First-principles data

When interstitial H in Be2Si2AsP3 (C2) is calculated with DFT-HSE06, the transition level (+1/−1) above Ev is 1.16 eV and the transition level (+1/−1) below Ec is 0.53 eV.

When MgAsTe (Pmn21) is calculated with SG4 (remark: doubtful: it relaxed to a cell whose proportions differ from the given one's by over 8%), the computed band gap Eg is 0.00 eV.

We ran DFT-r2SCAN on Sr2WN3 (P-1) and found that its B/G is 2.23, its vl is 4.69 km/s, its transverse sound velocity is 2.48 km/s, its Debye sound velocity vD is 2.78 km/s, its Debye temperature θD is 320 K and its κph,min is 0.80 W m⁻¹ K⁻¹.

We ran DFT-r2SCAN on LaCuAgZn3 (P-6m2) and found that its CIE L* is 82, its CIELAB red-green coordinate a* is -5, its CIELAB b* is 2 and its CIELAB chroma is 5.

We ran DFT-r2SCAN on Pd₅ScAs (No. 123) and found that its Eliashberg coupling constant λ is 0.17, its partial λ of the lowest three phonon branches relative to λ_tot is 34 %, its SC transition temperature (Tc) is 0.00 K, its anisotropic superconducting transition temperature is 0.00 K, its γ (with electron-phonon mass enhancement) is 4.4 mJ/(K² mol of formula units) and its Fermi-level density of states g(EF) summed over spin is 0.23 per eV per atom.

We ran DFT-r2SCAN on a substitutional beryllium impurity at the gallium site neighboring a substitutional beryllium impurity at the gallium site in zinc-blende gallium(III) arsenide and found that its E_bind for (Be(Ga)-Be(Ga))[−2] from Be(Ga)[−1] + Be(Ga)[−1] (isolated defects minus complex) is -0.31 eV.

When a-Sb₅Se₉₅ is calculated with r2SCAN+rVV10 (remark: a learned potential made the glass), the electronic contribution to the dielectric constant is 8.13 and the static permittivity εs is 11.0.

We ran r2SCAN+U on ULiKBr₆ (No. 163) and found that its distance to the convex hull is 10 meV/atom and its D_calc is 3.97 g cm⁻³.

When ScB₄N₅ (No. 119) is calculated with DFT-PBEsol (remark: without LO-TO splitting), the highest Γ-point phonon frequency is 1114 cm⁻¹.

We ran DFT-r2SCAN on Ga₂Pt₂Ca (No. 129) and found that its plasma frequency is 4.14 eV, its RMS Fermi velocity is 5.36 ×10⁵ m/s, its resistivity–mean free path product (ρλ) is 16.2 ×10⁻¹⁶ Ω m², its lowest plasma frequency ωp is 3.33 eV, its largest principal value of ωp is 4.49 eV and its electrical resistivity times electron mean free path (ρ·λ) for transport along the best axis is 13.6 ×10⁻¹⁶ Ω m².

We ran DFT-r2SCAN on La4Co (I41/amd) and found that its NN La–Co separation is 2.60 Å.

When Ga₄InZn₃Ba₂ (No. 115) is calculated with DFT-r2SCAN, the number of electrons in occupied 5p states per In atom is 2.4, the DOS-weighted average of E − EF over occupied In 5p states is -3.35 eV, the number of electrons in occupied 4s states per Ga atom is 1.5, the DOS-weighted average of E − EF over occupied Ga 4s states is -5.92 eV, the number of electrons in occupied 4p states per Ga atom is 2.8 and the DOS-weighted average of E − EF over occupied Ga 4p states is -2.32 eV.